At the r2SCAN meta-GGA level, CaZn₂ (P6₃/mmc) shows a cell volume of 233.6 Å³ and a number of atoms in the cell of 12. According to vdW-DF-C09, InS (C2/m) has a cell volume of 209.8 Å³ and a number of atoms in the cell of 8.